{"compound": "Gd2CoAl4Si2", "space_group": "I4/mmm, No. 139", "method": "PBEsol+DMFT", "Sommerfeld coefficient [mJ/(mol K²)]": 5.697}
{"compound": "K2CoSe2", "space_group": "Ibam, No. 72", "method": "r2SCAN+rVV10", "heat capacity at constant volume (50 K) [J/(mol K)]": 53.0, "heat capacity at constant volume (100 K) [J/(mol K)]": 93.5, "heat capacity at constant volume (200 K) [J/(mol K)]": 115.0, "heat capacity at constant volume (298 K) [J/(mol K)]": 120.0, "heat capacity at constant volume (600 K) [J/(mol K)]": 123.5, "heat capacity at constant volume (1000 K) [J/(mol K)]": 124.5}
{"compound": "ScCoSn", "space_group": "P4/nmm", "method": "r2SCAN", "E above hull [meV/atom]": 15, "E_coh per atom [eV atom⁻¹]": 4.46, "DOS at the Fermi level [per eV per atom]": 0.52, "bare Sommerfeld coefficient [mJ/(mol K²)]": 3.63, "crystal density [g/cc]": 6.40, "ΔHf (incl. SOC) [eV atom⁻¹]": -0.460}
{"compound": "Sc3CoAu2", "space_group": "P4/mmm, No. 123", "system": "fixed Sc3CoPd2 cell", "method": "PBEsol+DMFT", "Sommerfeld coefficient [mJ/(mol K²)]": 10.794}
{"compound": "TaTiW2", "space_group": "P4/mmm, No. 123", "method": "PBEsol+DMFT", "Sommerfeld coefficient [mJ/(mol K²)]": 12.036}
{"compound": "amorphous Al94Si6 oxynitride with 28% N", "method": "r2SCAN+rVV10", "remark": "a learned potential made the glass", "vibrational entropy at 300 K [k_B per atom]": 1.50, "ZPE [meV/atom]": 93.5}
{"compound": "Mg3HfCo8", "space_group": "P3m1, No. 156", "method": "r2SCAN", "E above hull [meV/atom]": 13, "E_coh per atom [eV atom⁻¹]": 4.18, "DOS at the Fermi level [per eV per atom]": 0.79, "bare Sommerfeld coefficient [mJ/(mol K²)]": 22.3, "crystal density [g/cc]": 7.54, "ΔHf (incl. SOC) [eV atom⁻¹]": -0.073}
{"compound": "Ir2PtNi", "space_group": "Pmmm, No. 47", "method": "PBEsol", "minimum optical phonon frequency ω_min at the Γ point (imaginary modes negative) [cm^-1]": 102.8, "coefficient of linear expansion at 300 K averaged over the three principal axes [ppm/°C]": 7.609, "mode-averaged Grüneisen parameter at T = 300 K": 2.423, "Cp(300 K) [J/(mol K)]": 100.44, "S at 298.15 K [J/(mol K)]": 142.12}
{"compound": "Zr6In2C", "space_group": "P4/mmm, No. 123", "method": "r2SCAN", "E above hull [meV/atom]": 39, "E_coh per atom [eV atom⁻¹]": 5.65, "DOS at the Fermi level [per eV per atom]": 0.75, "bare Sommerfeld coefficient [mJ/(mol K²)]": 15.93, "crystal density [g/cc]": 7.07}
{"compound": "Mn4GaAl3", "space_group": "Pmmm, No. 47", "method": "r2SCAN", "E above hull [meV/atom]": 0.0, "E_coh per atom [eV atom⁻¹]": 3.62, "DOS at the Fermi level [per eV per atom]": 0.35, "bare Sommerfeld coefficient [mJ/(mol K²)]": 6.64, "crystal density [g/cc]": 5.51}
{"compound": "IrNiPb4", "space_group": "P4/mmm", "method": "PBEsol+DMFT", "Sommerfeld coefficient [mJ/(mol K²)]": 7.710}
{"compound": "Y5Nb2O12", "space_group": "C2/m, No. 12", "system": "-2% (001) biaxial strain", "method": "PBEsol+DMFT", "Sommerfeld coefficient [mJ/(mol K²)]": 3.57}
{"compound": "Ta3CoAl2C", "space_group": "Fd-3m, No. 227", "method": "r2SCAN", "E above hull [meV/atom]": 0.0, "E_coh per atom [eV atom⁻¹]": 6.81, "DOS at the Fermi level [per eV per atom]": 0.38, "bare Sommerfeld coefficient [mJ/(mol K²)]": 6.23, "crystal density [g/cc]": 11.56, "ΔHf (incl. SOC) [eV atom⁻¹]": -0.612}
{"compound": "La5Sb4Te", "space_group": "Immm, No. 71", "method": "r2SCAN+rVV10", "E above hull [meV/atom]": 3, "E_coh per atom [eV atom⁻¹]": 5.10, "DOS at the Fermi level [per eV per atom]": 0.27, "bare Sommerfeld coefficient [mJ/(mol K²)]": 6.3, "crystal density [g/cc]": 6.28, "ΔHf (incl. SOC) [eV atom⁻¹]": -1.621}
{"compound": "Ti4VIr5", "space_group": "Pmmm, No. 47", "method": "r2SCAN", "E above hull [meV/atom]": 46, "E_coh per atom [eV atom⁻¹]": 6.76, "DOS at the Fermi level [per eV per atom]": 0.56, "bare Sommerfeld coefficient [mJ/(mol K²)]": 13.2, "crystal density [g/cc]": 13.68, "ΔHf (incl. SOC) [eV atom⁻¹]": -0.856}
{"compound": "Sc2Zr4Ga3N3", "space_group": "C2/c, No. 15", "method": "r2SCAN", "E above hull [meV/atom]": 125, "E_coh per atom [eV atom⁻¹]": 5.78, "DOS at the Fermi level [per eV per atom]": 0.25, "bare Sommerfeld coefficient [mJ/(mol K²)]": 7.1, "crystal density [g/cc]": 6.10}
{"compound": "LaPdAl2Ge", "space_group": "I4mm", "method": "r2SCAN", "E above hull [meV/atom]": 0.0, "E_coh per atom [eV atom⁻¹]": 4.70, "DOS at the Fermi level [per eV per atom]": 0.26, "bare Sommerfeld coefficient [mJ/(mol K²)]": 3.10, "crystal density [g/cc]": 6.18}
{"compound": "B4AsP3", "space_group": "Cm, No. 8", "method": "PET-OMAD-S (machine-learned potential)", "coefficient of linear expansion at 300 K averaged over the three principal axes [ppm/°C]": 2.087, "mode-averaged Grüneisen parameter at T = 300 K": 0.444, "Cp(300 K) [J/(mol K)]": 125.68, "S at 298.15 K [J/(mol K)]": 98.72}
{"compound": "Ba3CaTe2O9", "space_group": "P-3m1, No. 164", "method": "r2SCAN", "E above hull [meV/atom]": 96, "E_coh per atom [eV atom⁻¹]": 4.91, "DOS at the Fermi level [per eV per atom]": 0.01, "bare Sommerfeld coefficient [mJ/(mol K²)]": 0.3, "crystal density [g/cc]": 6.14, "ΔHf (incl. SOC) [eV atom⁻¹]": -2.347}
{"compound": "ZnHfPtPd", "space_group": "F-43m, No. 216", "system": "fixed MgHfPtPd cell", "method": "PBEsol+DMFT", "Sommerfeld coefficient [mJ/(mol K²)]": 5.024}
{"compound": "Ba2Cu3AuAs4", "space_group": "P-4m2, No. 115", "method": "r2SCAN", "E above hull [meV/atom]": 54, "E_coh per atom [eV atom⁻¹]": 3.66, "DOS at the Fermi level [per eV per atom]": 0.39, "bare Sommerfeld coefficient [mJ/(mol K²)]": 9.1, "crystal density [g/cc]": 7.71, "ΔHf (incl. SOC) [eV atom⁻¹]": -0.600}
{"compound": "Hf2Fe7", "space_group": "C2/m, No. 12", "system": "shear strain of +2.25% between the [100] and [010] directions", "method": "PBEsol+DMFT", "Sommerfeld coefficient [mJ/(mol K²)]": 156.51}
{"compound": "Ca4MgB3N6", "space_group": "Im-3m", "method": "r2SCAN", "E above hull [meV/atom]": 33, "E_coh per atom [eV atom⁻¹]": 5.35, "DOS at the Fermi level [per eV per atom]": 0.57, "bare Sommerfeld coefficient [mJ/(mol K²)]": 18.8, "crystal density [g/cc]": 2.78}
{"compound": "MgPdAl2", "space_group": "Pnma, No. 62", "method": "r2SCAN", "E above hull [meV/atom]": 0.0, "E_coh per atom [eV atom⁻¹]": 3.80, "DOS at the Fermi level [per eV per atom]": 0.19, "bare Sommerfeld coefficient [mJ/(mol K²)]": 1.84, "crystal density [g/cc]": 4.48}
{"compound": "Ir3Ni", "space_group": "Fmmm", "method": "PBEsol+DMFT", "Sommerfeld coefficient [mJ/(mol K²)]": 14.580}
{"compound": "CaLaAgAu", "space_group": "F-43m, No. 216", "method": "r2SCAN", "E above hull [meV/atom]": 16, "E_coh per atom [eV atom⁻¹]": 3.66, "DOS at the Fermi level [per eV per atom]": 0.73, "bare Sommerfeld coefficient [mJ/(mol K²)]": 6.88, "crystal density [g/cc]": 7.83, "ΔHf (incl. SOC) [eV atom⁻¹]": -0.596}
{"compound": "SrCuScSe2S", "space_group": "Cmcm, No. 63", "method": "r2SCAN", "vibrational entropy at 50 K [J/(mol K)]": 22.2, "vibrational entropy at 100 K [J/(mol K)]": 73.8, "vibrational entropy at 200 K [J/(mol K)]": 155.4, "vibrational entropy at 298 K [J/(mol K)]": 210.6, "vibrational entropy at 600 K [J/(mol K)]": 312.0, "vibrational entropy at 1000 K [J/(mol K)]": 387.6}
{"compound": "AgCuCr4Se8", "space_group": "F-43m, No. 216", "method": "r2SCAN", "vibrational entropy at 50 K [J/(mol K)]": 50, "vibrational entropy at 100 K [J/(mol K)]": 162, "vibrational entropy at 200 K [J/(mol K)]": 350, "vibrational entropy at 298 K [J/(mol K)]": 479, "vibrational entropy at 600 K [J/(mol K)]": 715, "vibrational entropy at 1000 K [J/(mol K)]": 892}
{"compound": "Ti3VN", "space_group": "Pm-3m, No. 221", "method": "r2SCAN", "E above hull [meV/atom]": 82, "E_coh per atom [eV atom⁻¹]": 5.50, "DOS at the Fermi level [per eV per atom]": 0.68, "bare Sommerfeld coefficient [mJ/(mol K²)]": 8.00, "crystal density [g/cc]": 4.98}
{"compound": "SnI2", "space_group": "C2/m, No. 12", "expt.": "standard entropy = 167.8 J/(mol K) (298 K)", "method": "r2SCAN+rVV10", "vibrational entropy at 50 K [J/(mol K)]": 43.2, "vibrational entropy at 100 K [J/(mol K)]": 85.8, "vibrational entropy at 200 K [J/(mol K)]": 135.0, "vibrational entropy at 298 K [J/(mol K)]": 164.4, "vibrational entropy at 600 K [J/(mol K)]": 216.6, "vibrational entropy at 1000 K [J/(mol K)]": 254.7}
{"compound": "CrB-type TaB", "expt.": "heat capacity = 47.34 J/(mol K) (CrB type)", "method": "PBEsol", "minimum optical phonon frequency ω_min at the Γ point (imaginary modes negative) [cm^-1]": 171.6, "coefficient of linear expansion at 300 K averaged over the three principal axes [ppm/°C]": 4.716, "mode-averaged Grüneisen parameter at T = 300 K": 1.539, "Cp(300 K) [J/(mol K)]": 37.60, "S at 298.15 K [J/(mol K)]": 37.48}
{"compound": "HfTiNb6", "space_group": "Cmmm, No. 65", "method": "PBEsol+DMFT", "Sommerfeld coefficient [mJ/(mol K²)]": 34.368}